- N46Si54 glass (mass density 2.782 g cm⁻³): r2SCAN+rVV10 (remark: a learned potential made the glass; this method failed its lab check; its conductivities tend to be low) vibrational thermal conductivity at 100 K in the Allen–Feldman model 0.483 W/m·K, vibrational thermal conductivity at 150 K in the Allen–Feldman model 0.744 W/m·K, vibrational thermal conductivity at 200 K in the Allen–Feldman model 0.929 W/m·K, vibrational thermal conductivity at 250 K in the Allen–Feldman model 1.06 W/m·K, vibrational thermal conductivity at 400 K in the Allen–Feldman model 1.27 W/m·K, vibrational thermal conductivity at 500 K in the Allen–Feldman model 1.34 W/m·K
- Ni1 O7 P2 (P2_1, no. 4): r2SCAN+U effective mass of electrons 0.99 m₀
- Hg1 P2 (Pna2_1, no. 33), Se(P) center, 4a (0.01, 0.73, 0.15), allowed μ_i giving the lowest defect ΔH_f: r2SCAN with HSE06 band edges formation energy for E_F in the middle of the band gap 0.90 eV
- Cd3 S2 Te1 (C2, no. 5): PET-OMat-S (machine-learned potential) lowest q = 0 optical phonon frequency ν_opt (minus sign if imaginary) 12.03 1/cm
- C4H8N2O (P2_1/c, no. 14): r2SCAN+rVV10 bulk-to-shear modulus ratio 2.12, longitudinal wave speed c_L 4.22 km/s, transverse wave speed c_T 2.27 km/s, average acoustic velocity 2.54 km/s, θ_D 383 K, minimum phonon thermal conductivity 1.3 W/m·K
- Al3 C3 Ti2 W4 (C2/c, no. 15): DFT (r2SCAN) D(E_F) with spin-orbit interaction 0.41 per eV per atom, cohesive energy with SOC 6.45 eV/atom
- Te2 Tl1 Tm1 (R-3m, no. 166): r2SCAN+rVV10 phonon cut-off frequency ν_max 162 1/cm, highest longitudinal-optic mode frequency at the Brillouin zone centre 162 1/cm, arithmetic mean of the phonon frequencies 82 1/cm, Θ_D from the first moment of the phonon DOS 158 K, widest phononic band gap 0 1/cm, vibrational zero-point energy 15.3 meV atom⁻¹
- Pt6 Sc5 Y1 (Cmmm, no. 65): DFT (r2SCAN) heat of formation -1.3 eV/atom
- TaAuPtPd (I-4m2): DFT (PBEsol) average DOS within approximately ±0.2 eV of the Fermi level 0.741 states/eV per atom, Fermi velocity averaged over the Fermi surface 2.849 10⁵ m/s, Hill shear modulus 80.71 GPa, modulus of elasticity (Hill average) 218.5 GPa, c11 316.2 GPa, c12 217.6 GPa
- TmNiSb(110) grown on gallium arsenide (110): r2SCAN+rVV10 with HSE06 band edges (remark: 4f levels left out) band offset VBM(TmNiSb) − VBM(GaAs) 0.289 eV, band offset CBM(TmNiSb) − CBM(GaAs) -0.634 eV
- Br6 Hg1 Np1 Sr1 (P312, no. 149): r2SCAN+rVV10 m_n* parallel to the (001) plane 11 m₀, electron effective mass m_e* along the c direction 18 m₀
- CuCd2GaSe4 (I-4), -3.6% biaxial strain in the (110) plane: DFT (PBEsol) lowest q = 0 optical phonon frequency ν_opt (minus sign if imaginary) 39.37 1/cm
- Ac1 Co1 Ni4 (Cmmm, no. 65), double counting: fixed, bands: r2scan, kelvin: 600: r2SCAN+DMFT at 600 K with a fixed double counting magnetic-ion contribution to the states at the poorer edge of the DMFT gap (0 if there is no gap or a wide band sets it) 0.00 %
- Cl2 Co2 O5 Sr3 (Imm2, no. 44): r2SCAN+U and HSE06 static ε_r 20
- chalcopyrite AgGaSe2 (I-42d, no. 122), bands: hse06, direction: fastest, kelvin: 300, field: 100, length: 50, mass: 0.14, screening: 0.04: ensemble Monte Carlo (on r2SCAN's valleys corrected by HSE06, with an input set by hand) (remark: with an input chosen by hand) peak electron drift velocity 1.55 10⁷ cm/s, field required for 90% of maximum electron velocity 22 kV/cm, threshold field E_th for peak electron velocity 30 kV/cm, drop in electron drift velocity from its peak to its value at twice the peak field 32 %, v_drift (electrons, F = 100 kV/cm) 0.72 10⁷ cm/s, ensemble-averaged electron energy at a field strength of 100 kV/cm 0.978 eV
- Br2 Cl2 Mg1 Rb2 (001) surface (I4/mmm, no. 139), 8.4 Å thick: SCAN surface electron affinity (EA) 1.1 eV
- ZnO1−xSex (x = 0.036) (P6_3mc, no. 186), randomly mixed alloy: DFT (r2SCAN) mixing enthalpy 20.0 meV atom⁻¹, interaction parameter Ω 1.161 eV per shared site, mass density 5.75 g/cc, V/V_Vegard − 1 -0.3 %
- Ba2 Bi1 S5 Sn1 (Cmc2_1, no. 36), 119Sn Mössbauer effect: r2SCAN+rVV10 Sn Mössbauer isomer shift with respect to CaSnO3 or SnO2 2.32 mm/s, Sn quadrupole splitting 1.09 mm/s, EFG V_zz (Sn) 11.4 ×10²¹ V/m², asymmetry parameter η of the Sn EFG tensor 0.98
- CdS1−xTex (x = 0.1875)/AlAs1−xSbx (x = 0.375) heterostructure (substrate: InP(110)): HSE06 + spin-orbit coupling band offset VBM(CdS0.8125Te0.1875) − VBM(AlAs0.625Sb0.375) -0.877 eV, calculated E_g(CdS0.8125Te0.1875) 1.502 eV, calculated E_g(AlAs0.625Sb0.375) 1.568 eV
- Be1 Cd4 Se5 (210) surface (I-4, no. 82), terminated by Se over Cd4BeSe3, from the bulk band edges: hybrid DFT (HSE06) surface electron affinity (EA) 4.3 eV
- Cl4 Cs2 Fe1 (I4/mmm, no. 139): r2SCAN+U+rVV10 m_h* (ab plane) 4.7 m₀
- Cr2 Mg1 O10 P2 (Fddd, no. 70): r2SCAN+U d_NN(P–O) 1.53 Å, d_NN(Cr–O) 1.78 Å, d_NN(Mg–O) 2.20 Å
- Mn2 Pd5 Sb1 (Pbam, no. 55): DFT (r2SCAN) d_NN(Mn–Pd) 2.67 Å, d_NN(Pd–Sb) 2.68 Å
- ZnNiCr4S8 (F-43m), neutral Cr vacancy, Cr-rich: DFT (r2SCAN) defect formation energy 4.9 eV